Task: estimate the DFT-r2SCAN result for YbAlAsO (space group Pmc21).
Answer: first-neighbor distance r(Al–O) 1.82 Å, first-neighbor distance r(Yb–O) 2.37 Å and first-neighbor distance r(Al–As) 2.44 Å

Q: What does DFT-HSE06 give for ordered ZnSe₀.₁₂₅Te₀.₈₇₅ (space group P-42m)?
A: The computed VBM–CBM gap is 2.25 eV.

Task: estimate the r²SCAN0 result for Al₉Si₂O₁₆(BO₃) (space group Cm).
Answer: high-frequency dielectric constant 2.56, lowest optical phonon frequency ω_opt(Γ) 146 cm^-1 and highest phonon frequency at Γ with the non-analytical term correction 1432 cm^-1

Q: What does r²SCAN+rVV10 give for a (4 0 -1)-oriented ordered SiSe₀.₅S₁.₅ surface (space group Cm) (top layer S, then S and, on the other side, top layer S, then Se)?
A: The average surface energy is 0.13 J/m^2 and the average isotropic surface stress (positive = tensile) is 0.0 N/m.

Task: estimate the HSE06+D3 result for K4ZnAs2 (space group R-3m).
Answer: heat of formation -0.50 eV atom⁻¹

Task: estimate the r²SCAN+rVV10 result for Ag(O₂)F₂ (space group C2/m).
Answer: splitting between the top valence band and the next same-spin band 0.18 eV

Q: What does HSEsol give for Cl substituting for O in a sheet of TeO3 (1 in 24) (remark: doubtful)?
A: The net spin magnetic moment per cell is 0.500 μ_B and the highest spin moment of any atom is 0.050 μ_B.

Task: estimate the DFT-r2SCAN result for Mg4Ga3 (space group P63/m).
Answer: principal component of the electric field gradient at the gallium site -2.82 ×10²¹ V/m², electric field gradient asymmetry η at the gallium nucleus 0.75, modulus of the gallium nuclear quadrupole coupling e²Qq/h 11.7 MHz and highest NQR transition frequency for Ga 6.36 MHz

Task: estimate the rVV10 result for ZrHfS3Te (space group P3m1) (+0.5% biaxial strain in the (0001) plane) (remark: without LO-TO splitting).
Answer: highest-frequency Γ mode without LO–TO splitting 307 cm^-1

Task: estimate the DFT-r2SCAN result for Zr₃Mo₄ (space group I4/mmm).
Answer: first-neighbor distance r(Mo–Mo) 2.68 Å and first-neighbor distance r(Zr–Mo) 2.93 Å

Q: What does DFT-r2SCAN give for SrSiF6 (space group R-3m)?
A: The distance to the convex hull is 0.0 meV per atom, the cohesive energy Ec is 5.28 eV atom⁻¹ and the mass per unit volume is 4.10 g/cm³.

Q: What does r²SCAN+rVV10 with HSE06 band edges give for MoSe2 on In2Se3-oct (remark: this method failed a lab check: barrier for holes)?
A: The valence band offset (bottom layer relative to the top layer) is -1.115 eV.

Q: What does DFT-r2SCAN give for Ca₂BiCl (space group I4₁/amd)?
A: The heat of formation is -1.64 eV atom⁻¹.

Q: What does r²SCAN+U give for BaCu₃O₄ (space group Cmmm)?
A: The mass per unit volume is 5.44 g/cm³ and the energy relative to competing phases is 9 meV per atom.

Task: estimate the DFT-r2SCAN result for Sn_Al in Rh₃CuAl₂ (space group P4/mmm) (1 in 8).
Answer: energy of substitution 1.59 eV

Task: estimate the r²SCAN+U result for NiCrO(PO₄) (space group C2/c).
Answer: magnetic polarization J 0.14 T

Task: estimate the HISS+SOC result for ScSbSe (space group P4/nmm) (remark: without LO-TO splitting).
Answer: highest-frequency Γ mode without LO–TO splitting 242 cm^-1

Task: estimate the r²SCAN+D3(BJ)-ATM result for Cs2CdSnTeSe3 (space group Cmc21).
Answer: hole conductivity effective mass (directional harmonic mean) 0.686 m0

Q: What does r²SCAN + SOC give for RbIF₆ (space group R-3)?
A: The spin-splitting energy ΔE (VB) is 0.00 meV, the valence-band linear Rashba/Dresselhaus spin-splitting coefficient is 0.00 eV Å, the spin-splitting energy ΔE (CB) is 0.00 meV and the conduction-band spin-splitting coefficient α is 0.00 eV Å.

Task: estimate the DFT-r2SCAN result for YPt₃Ge (space group P4mm).
Answer: mean density of states in a window of roughly ±0.2 eV centred on EF 0.387 states/eV per atom, VRH shear modulus G 52.81 GPa, Young's modulus (Voigt–Reuss–Hill average) 139.8 GPa, C11 211.4 GPa, C12 100.8 GPa and C13 90.37 GPa

Q: What does DFT-r2SCAN give for RbVS₂O₈ (space group C2/m)?
A: The total magnetic moment per atom is 0.17 Bohr magnetons per atom.

Q: What does GAM give for TiAlBr₆ (space group R-3)?
A: The total magnetic moment per atom is 0.12 Bohr magnetons per atom.

Task: estimate the DFT-r2SCAN result for LuAuAl (space group P-62m).
Answer: average Bader charge of Lu 1.69 e, average Bader charge of Au -2.85 e and average Bader charge of Al 1.17 e

Task: estimate the r²SCAN+D3(BJ) result for Ga₄Al₄TeSe₇ (space group P3m1) (+0.75% biaxial strain in the (0001) plane).
Answer: cell volume per atom 25.6 Å3/atom

Q: What does r²SCAN+rVV10 give for TaTe₂ (space group C2/m)?
A: The first-neighbor distance r(Ta–Te) is 2.82 Å.

Q: What does DFT-HSE06 give for Hᵢ in Ag₂W₂O₇ (space group P-1) (remark: further charges may be stable)?
A: The transition level ε(+/-) measured from the VBM is 2.32 eV and the transition level ε(+/-) measured down from the CBM is 0.54 eV.

Q: What does DFT-r2SCAN give for HfNi15Al4 (space group P4/mmm)?
A: The orbital-resolved DOS at EF for Hf 5d (eV⁻¹ per Hf atom) is 0.17, the orbital-resolved DOS at EF for Ni 3d (eV⁻¹ per Ni atom) is 0.61 and the orbital-resolved DOS at EF for Al 3p (eV⁻¹ per Al atom) is 0.12.

Q: What does r²SCAN with HSE06 band edges give for Li_Cd in ordered Cd₀.₅Zn₀.₅S (space group Pna2₁) (in the growth that favours it most)?
A: The energy of formation for net charge +1 with the electron chemical potential at the VBM is 0.94 eV, the energy of formation for net charge 0 with the electron chemical potential at the VBM is 1.18 eV and the energy of formation for net charge -1 with the electron chemical potential at the VBM is 1.47 eV.

Q: What does DFT-r2SCAN give for La₂Sn₂O₇ (space group Fd-3m)?
A: The Pugh's ratio B/G is 2.02, the vl is 6.52 km s⁻¹, the transverse wave speed cT is 3.56 km s⁻¹, the Debye sound velocity vD is 3.97 km s⁻¹, the Debye temperature θD is 490 K and the minimum lattice contribution to the thermal conductivity is 1.3 W/m-K.

Q: What does DFT-r2SCAN give for TiMoCu (space group P4/nmm) (-0.75% biaxial strain in the (100) plane)?
A: The electrical resistivity at 300 K is 12.6 μΩ cm.

Q: What does r²SCAN+rVV10 give for I41/amd ScVO4(110) on Pnma CaSc2O4(001)?
A: The work of separation W_sep is 1.64 J/m^2, the shortest interfacial contact distance is 1.79 Å and the interface dipole potential is 1.57 eV.

Q: What does HSE06 + SOC give for SrSnSe₂ (space group Cm)?
A: The σ3/τ (undoped, 300 K) is 5.8e-06 ×10¹⁸ per Ω m s, the σ3/τ (undoped, 600 K) is 0.0057 ×10¹⁸ per Ω m s and the σ3/τ (undoped, 900 K) is 0.072 ×10¹⁸ per Ω m s.